compound & method & remark & result \\
\hline
non-crystalline Si$_{0.45}$C$_{0.55}$:H (20 at.% H, ρ = 2.317 g/cm³) & r2SCAN+rVV10 & a learned potential made the glass; this method failed its lab check; its conductivities tend to be low & Allen–Feldman thermal conductivity κ$_{AF}$ at T = 600 K 1.18 W/m·K \\
non-crystalline Ga–Ge–As–Se (20 at.% Ga, 25 at.% Ge, 6 at.% As and 49 at.% Se) & r2SCAN+rVV10 & a learned potential made the glass; this method failed its lab check; its conductivities tend to be low & Allen–Feldman thermal conductivity κ$_{AF}$ at T = 100 K 0.191 W/m·K; Allen–Feldman thermal conductivity κ$_{AF}$ at T = 150 K 0.208 W/m·K; Allen–Feldman thermal conductivity κ$_{AF}$ at T = 200 K 0.216 W/m·K; Allen–Feldman thermal conductivity κ$_{AF}$ at T = 250 K 0.220 W/m·K; Allen–Feldman thermal conductivity κ$_{AF}$ at T = 400 K 0.224 W/m·K; Allen–Feldman thermal conductivity κ$_{AF}$ at T = 500 K 0.225 W/m·K \\
non-crystalline zinc indium tin gallium oxide (In/(Zn+In+Sn+Ga) = 0.26, Sn/(Zn+In+Sn+Ga) = 0.15, Ga/(Zn+In+Sn+Ga) = 0.13) & r2SCAN+rVV10 & a learned potential made the glass; this method failed its lab check; its conductivities tend to be low & Allen–Feldman thermal conductivity κ$_{AF}$ at T = 100 K 0.466 W/m·K; Allen–Feldman thermal conductivity κ$_{AF}$ at T = 150 K 0.612 W/m·K; Allen–Feldman thermal conductivity κ$_{AF}$ at T = 200 K 0.711 W/m·K; Allen–Feldman thermal conductivity κ$_{AF}$ at T = 250 K 0.778 W/m·K; Allen–Feldman thermal conductivity κ$_{AF}$ at T = 400 K 0.880 W/m·K; Allen–Feldman thermal conductivity κ$_{AF}$ at T = 500 K 0.910 W/m·K \\
non-crystalline HfLaSiAlON (23.3 at.% Hf, 9.2 at.% La, 5.6 at.% Si, 2 at.% Al, 29.9 at.% O and 29.9 at.% N) & r2SCAN+rVV10 & a learned potential made the glass; this method failed its lab check; its conductivities tend to be low & Allen–Feldman thermal conductivity κ$_{AF}$ at T = 100 K 0.363 W/m·K; Allen–Feldman thermal conductivity κ$_{AF}$ at T = 150 K 0.485 W/m·K; Allen–Feldman thermal conductivity κ$_{AF}$ at T = 200 K 0.579 W/m·K; Allen–Feldman thermal conductivity κ$_{AF}$ at T = 250 K 0.649 W/m·K; Allen–Feldman thermal conductivity κ$_{AF}$ at T = 400 K 0.764 W/m·K; Allen–Feldman thermal conductivity κ$_{AF}$ at T = 500 K 0.801 W/m·K \\
non-crystalline Ge–Te–Se (13 at.% Ge, 32 at.% Te and 55 at.% Se) & r2SCAN+rVV10 & a learned potential made the glass; this method failed its lab check; its conductivities tend to be low & Allen–Feldman thermal conductivity κ$_{AF}$ at T = 600 K 0.132 W/m·K \\
non-crystalline aluminum silicon phosphorus oxide (Si/(Al+Si+P) = 0.26, P/(Al+Si+P) = 0.19) & r2SCAN+rVV10 & a learned potential made the glass; this method failed its lab check; its conductivities tend to be low & Allen–Feldman thermal conductivity κ$_{AF}$ at T = 600 K 1.20 W/m·K \\
amorphous Hf72Sr28 oxide & r2SCAN+rVV10 & a learned potential made the glass; this method failed its lab check; its conductivities tend to be low & Allen–Feldman thermal conductivity κ$_{AF}$ at T = 100 K 0.390 W/m·K; Allen–Feldman thermal conductivity κ$_{AF}$ at T = 150 K 0.516 W/m·K; Allen–Feldman thermal conductivity κ$_{AF}$ at T = 200 K 0.609 W/m·K; Allen–Feldman thermal conductivity κ$_{AF}$ at T = 250 K 0.675 W/m·K; Allen–Feldman thermal conductivity κ$_{AF}$ at T = 400 K 0.779 W/m·K; Allen–Feldman thermal conductivity κ$_{AF}$ at T = 500 K 0.811 W/m·K \\
non-crystalline zirconium tantalum niobium oxide (Ta/(Zr+Ta+Nb) = 0.33, Nb/(Zr+Ta+Nb) = 0.06) & r2SCAN+rVV10 & a learned potential made the glass; this method failed its lab check; its conductivities tend to be low & Allen–Feldman thermal conductivity κ$_{AF}$ at T = 100 K 0.421 W/m·K; Allen–Feldman thermal conductivity κ$_{AF}$ at T = 150 K 0.593 W/m·K; Allen–Feldman thermal conductivity κ$_{AF}$ at T = 200 K 0.720 W/m·K; Allen–Feldman thermal conductivity κ$_{AF}$ at T = 250 K 0.811 W/m·K; Allen–Feldman thermal conductivity κ$_{AF}$ at T = 400 K 0.961 W/m·K; Allen–Feldman thermal conductivity κ$_{AF}$ at T = 500 K 1.01 W/m·K \\
non-crystalline HfSiON (32.5 at.% Hf, 3.2 at.% Si, 50.2 at.% O and 14.1 at.% N) & r2SCAN+rVV10 & a learned potential made the glass; this method failed its lab check; its conductivities tend to be low & Allen–Feldman thermal conductivity κ$_{AF}$ at T = 600 K 0.913 W/m·K \\
non-crystalline niobium titanium oxide (Ti/(Nb+Ti) = 0.24) & r2SCAN+rVV10 & a learned potential made the glass; this method failed its lab check; its conductivities tend to be low & Allen–Feldman thermal conductivity κ$_{AF}$ at T = 100 K 0.422 W/m·K; Allen–Feldman thermal conductivity κ$_{AF}$ at T = 150 K 0.584 W/m·K; Allen–Feldman thermal conductivity κ$_{AF}$ at T = 200 K 0.698 W/m·K; Allen–Feldman thermal conductivity κ$_{AF}$ at T = 250 K 0.780 W/m·K; Allen–Feldman thermal conductivity κ$_{AF}$ at T = 400 K 0.917 W/m·K; Allen–Feldman thermal conductivity κ$_{AF}$ at T = 500 K 0.961 W/m·K \\
non-crystalline Ge–Te–Se (36 at.% Ge, 42 at.% Te and 22 at.% Se) & r2SCAN+rVV10 & a learned potential made the glass; this method failed its lab check; its conductivities tend to be low & Allen–Feldman thermal conductivity κ$_{AF}$ at T = 100 K 0.126 W/m·K; Allen–Feldman thermal conductivity κ$_{AF}$ at T = 150 K 0.131 W/m·K; Allen–Feldman thermal conductivity κ$_{AF}$ at T = 200 K 0.133 W/m·K; Allen–Feldman thermal conductivity κ$_{AF}$ at T = 250 K 0.135 W/m·K; Allen–Feldman thermal conductivity κ$_{AF}$ at T = 400 K 0.136 W/m·K; Allen–Feldman thermal conductivity κ$_{AF}$ at T = 500 K 0.136 W/m·K \\
non-crystalline IGZO (Zn:In:Ga = 46:32:22) & r2SCAN+rVV10 & a learned potential made the glass; this method failed its lab check; its conductivities tend to be low & Allen–Feldman thermal conductivity κ$_{AF}$ at T = 100 K 0.450 W/m·K; Allen–Feldman thermal conductivity κ$_{AF}$ at T = 150 K 0.581 W/m·K; Allen–Feldman thermal conductivity κ$_{AF}$ at T = 200 K 0.668 W/m·K; Allen–Feldman thermal conductivity κ$_{AF}$ at T = 250 K 0.727 W/m·K; Allen–Feldman thermal conductivity κ$_{AF}$ at T = 400 K 0.816 W/m·K; Allen–Feldman thermal conductivity κ$_{AF}$ at T = 500 K 0.842 W/m·K \\
amorphous Nb66Ta13Zn8Te13 oxide & r2SCAN+rVV10 & a learned potential made the glass; this method failed its lab check; its conductivities tend to be low & Allen–Feldman thermal conductivity κ$_{AF}$ at T = 100 K 0.376 W/m·K; Allen–Feldman thermal conductivity κ$_{AF}$ at T = 150 K 0.508 W/m·K; Allen–Feldman thermal conductivity κ$_{AF}$ at T = 200 K 0.599 W/m·K; Allen–Feldman thermal conductivity κ$_{AF}$ at T = 250 K 0.665 W/m·K; Allen–Feldman thermal conductivity κ$_{AF}$ at T = 400 K 0.776 W/m·K; Allen–Feldman thermal conductivity κ$_{AF}$ at T = 500 K 0.812 W/m·K \\
non-crystalline Ge–Se (26 at.% Ge and 74 at.% Se) & r2SCAN+rVV10 & a learned potential made the glass; this method failed its lab check; its conductivities tend to be low & Allen–Feldman thermal conductivity κ$_{AF}$ at T = 100 K 0.123 W/m·K; Allen–Feldman thermal conductivity κ$_{AF}$ at T = 150 K 0.132 W/m·K; Allen–Feldman thermal conductivity κ$_{AF}$ at T = 200 K 0.137 W/m·K; Allen–Feldman thermal conductivity κ$_{AF}$ at T = 250 K 0.139 W/m·K; Allen–Feldman thermal conductivity κ$_{AF}$ at T = 400 K 0.142 W/m·K; Allen–Feldman thermal conductivity κ$_{AF}$ at T = 500 K 0.142 W/m·K \\
non-crystalline silicon calcium zirconium boron oxide (Ca/(Si+Ca+Zr+B) = 0.2, Zr/(Si+Ca+Zr+B) = 0.17, B/(Si+Ca+Zr+B) = 0.08) & r2SCAN+rVV10 & a learned potential made the glass; this method failed its lab check; its conductivities tend to be low & Allen–Feldman thermal conductivity κ$_{AF}$ at T = 600 K 0.867 W/m·K \\
amorphous Nb71La29 oxide & r2SCAN+rVV10 & a learned potential made the glass; this method failed its lab check; its conductivities tend to be low & Allen–Feldman thermal conductivity κ$_{AF}$ at T = 100 K 0.398 W/m·K; Allen–Feldman thermal conductivity κ$_{AF}$ at T = 150 K 0.532 W/m·K; Allen–Feldman thermal conductivity κ$_{AF}$ at T = 200 K 0.626 W/m·K; Allen–Feldman thermal conductivity κ$_{AF}$ at T = 250 K 0.695 W/m·K; Allen–Feldman thermal conductivity κ$_{AF}$ at T = 400 K 0.809 W/m·K; Allen–Feldman thermal conductivity κ$_{AF}$ at T = 500 K 0.845 W/m·K \\
amorphous Al80Si20 oxide & r2SCAN+rVV10 & a learned potential made the glass; this method failed its lab check; its conductivities tend to be low & Allen–Feldman thermal conductivity κ$_{AF}$ at T = 600 K 1.66 W/m·K \\
non-crystalline Ge–Sb–Te–Se (26 at.% Ge, 29 at.% Sb, 24 at.% Te and 21 at.% Se) & r2SCAN+rVV10 & a learned potential made the glass; this method failed its lab check; its conductivities tend to be low & Allen–Feldman thermal conductivity κ$_{AF}$ at T = 600 K 0.165 W/m·K \\
non-crystalline Ge–Si–Se (26 at.% Ge, 5 at.% Si and 69 at.% Se) & r2SCAN+rVV10 & a learned potential made the glass; this method failed its lab check; its conductivities tend to be low & Allen–Feldman thermal conductivity κ$_{AF}$ at T = 100 K 0.124 W/m·K; Allen–Feldman thermal conductivity κ$_{AF}$ at T = 150 K 0.133 W/m·K; Allen–Feldman thermal conductivity κ$_{AF}$ at T = 200 K 0.137 W/m·K; Allen–Feldman thermal conductivity κ$_{AF}$ at T = 250 K 0.139 W/m·K; Allen–Feldman thermal conductivity κ$_{AF}$ at T = 400 K 0.142 W/m·K; Allen–Feldman thermal conductivity κ$_{AF}$ at T = 500 K 0.143 W/m·K \\
non-crystalline IGZO (Zn:In:Ga = 67:20:13) & r2SCAN+rVV10 & a learned potential made the glass; this method failed its lab check; its conductivities tend to be low & Allen–Feldman thermal conductivity κ$_{AF}$ at T = 600 K 0.853 W/m·K \\
non-crystalline AlLaON (33 at.% Al, 12.2 at.% La, 29.1 at.% O and 25.8 at.% N) & r2SCAN+rVV10 & a learned potential made the glass; this method failed its lab check; its conductivities tend to be low & Allen–Feldman thermal conductivity κ$_{AF}$ at T = 600 K 1.09 W/m·K \\
non-crystalline SiBC (atomic ratio Si:B:C = 5:20:75, ρ = 2.945 g/cm³) & r2SCAN+rVV10 & a learned potential made the glass; this method failed its lab check; its conductivities tend to be low & Allen–Feldman thermal conductivity κ$_{AF}$ at T = 600 K 2.68 W/m·K \\
non-crystalline silicon lanthanum oxide (La/(Si+La) = 0.23) & r2SCAN+rVV10 & a learned potential made the glass; this method failed its lab check; its conductivities tend to be low & Allen–Feldman thermal conductivity κ$_{AF}$ at T = 100 K 0.360 W/m·K; Allen–Feldman thermal conductivity κ$_{AF}$ at T = 150 K 0.484 W/m·K; Allen–Feldman thermal conductivity κ$_{AF}$ at T = 200 K 0.571 W/m·K; Allen–Feldman thermal conductivity κ$_{AF}$ at T = 250 K 0.635 W/m·K; Allen–Feldman thermal conductivity κ$_{AF}$ at T = 400 K 0.753 W/m·K; Allen–Feldman thermal conductivity κ$_{AF}$ at T = 500 K 0.797 W/m·K \\
non-crystalline SiNO (atomic ratio Si:N:O = 36.4:18.2:45.5) & r2SCAN+rVV10 & a learned potential made the glass; the cells have voids; this method failed its lab check; its conductivities tend to be low & Allen–Feldman thermal conductivity κ$_{AF}$ at T = 600 K 1.21 W/m·K \\
non-crystalline Ge–Sb–Te (27 at.% Ge, 33 at.% Sb and 40 at.% Te) & r2SCAN+rVV10 & a learned potential made the glass; this method failed its lab check; its conductivities tend to be low & Allen–Feldman thermal conductivity κ$_{AF}$ at T = 100 K 0.145 W/m·K; Allen–Feldman thermal conductivity κ$_{AF}$ at T = 150 K 0.150 W/m·K; Allen–Feldman thermal conductivity κ$_{AF}$ at T = 200 K 0.153 W/m·K; Allen–Feldman thermal conductivity κ$_{AF}$ at T = 250 K 0.154 W/m·K; Allen–Feldman thermal conductivity κ$_{AF}$ at T = 400 K 0.155 W/m·K; Allen–Feldman thermal conductivity κ$_{AF}$ at T = 500 K 0.155 W/m·K \\
non-crystalline lanthanum niobium zirconium hafnium oxide (Nb/(La+Nb+Zr+Hf) = 0.24, Zr/(La+Nb+Zr+Hf) = 0.21, Hf/(La+Nb+Zr+Hf) = 0.05) & r2SCAN+rVV10 & a learned potential made the glass; this method failed its lab check; its conductivities tend to be low & Allen–Feldman thermal conductivity κ$_{AF}$ at T = 600 K 0.880 W/m·K \\
non-crystalline In–Ag–As–Se (14 at.% In, 9 at.% Ag, 5 at.% As and 72 at.% Se) & r2SCAN+rVV10 & a learned potential made the glass; this method failed its lab check; its conductivities tend to be low & Allen–Feldman thermal conductivity κ$_{AF}$ at T = 600 K 0.168 W/m·K \\
amorphous Ge22Sb13S44Se21 & r2SCAN+rVV10 & a learned potential made the glass; this method failed its lab check; its conductivities tend to be low & Allen–Feldman thermal conductivity κ$_{AF}$ at T = 100 K 0.141 W/m·K; Allen–Feldman thermal conductivity κ$_{AF}$ at T = 150 K 0.155 W/m·K; Allen–Feldman thermal conductivity κ$_{AF}$ at T = 200 K 0.162 W/m·K; Allen–Feldman thermal conductivity κ$_{AF}$ at T = 250 K 0.166 W/m·K; Allen–Feldman thermal conductivity κ$_{AF}$ at T = 400 K 0.170 W/m·K; Allen–Feldman thermal conductivity κ$_{AF}$ at T = 500 K 0.172 W/m·K \\
non-crystalline Sb–Te–Se (55 at.% Sb, 35 at.% Te and 10 at.% Se) & r2SCAN+rVV10 & a learned potential made the glass; this method failed its lab check; its conductivities tend to be low & Allen–Feldman thermal conductivity κ$_{AF}$ at T = 100 K 0.152 W/m·K; Allen–Feldman thermal conductivity κ$_{AF}$ at T = 150 K 0.159 W/m·K; Allen–Feldman thermal conductivity κ$_{AF}$ at T = 200 K 0.161 W/m·K; Allen–Feldman thermal conductivity κ$_{AF}$ at T = 250 K 0.162 W/m·K; Allen–Feldman thermal conductivity κ$_{AF}$ at T = 400 K 0.164 W/m·K; Allen–Feldman thermal conductivity κ$_{AF}$ at T = 500 K 0.164 W/m·K \\
non-crystalline SiAlON (29.3 at.% Si, 12.6 at.% Al, 19.2 at.% O and 38.9 at.% N) & r2SCAN+rVV10 & a learned potential made the glass; this method failed its lab check; its conductivities tend to be low & Allen–Feldman thermal conductivity κ$_{AF}$ at T = 600 K 1.68 W/m·K \\
amorphous La46Hf36Si18 oxide & r2SCAN+rVV10 & a learned potential made the glass; this method failed its lab check; its conductivities tend to be low & Allen–Feldman thermal conductivity κ$_{AF}$ at T = 100 K 0.378 W/m·K; Allen–Feldman thermal conductivity κ$_{AF}$ at T = 150 K 0.502 W/m·K; Allen–Feldman thermal conductivity κ$_{AF}$ at T = 200 K 0.589 W/m·K; Allen–Feldman thermal conductivity κ$_{AF}$ at T = 250 K 0.650 W/m·K; Allen–Feldman thermal conductivity κ$_{AF}$ at T = 400 K 0.743 W/m·K; Allen–Feldman thermal conductivity κ$_{AF}$ at T = 500 K 0.771 W/m·K \\
non-crystalline Ge–Sb–Te–Se (24 at.% Ge, 43 at.% Sb, 7 at.% Te and 26 at.% Se) & r2SCAN+rVV10 & a learned potential made the glass; this method failed its lab check; its conductivities tend to be low & Allen–Feldman thermal conductivity κ$_{AF}$ at T = 600 K 0.164 W/m·K \\